Task: estimate the r²SCAN result for Ti3RuCu2 [P4/mmm].
Answer: Ti 3d PDOS per atom integrated over occupied states 2.9, barycentre of the filled part of the Ti 3d band referenced to the Fermi energy -2.05 eV, Ru 4d PDOS per atom integrated over occupied states 7.4, barycentre of the filled part of the Ru 4d band referenced to the Fermi energy -3.06 eV, Cu 3d PDOS per atom integrated over occupied states 9.6 and barycentre of the filled part of the Cu 3d band referenced to the Fermi energy -3.53 eV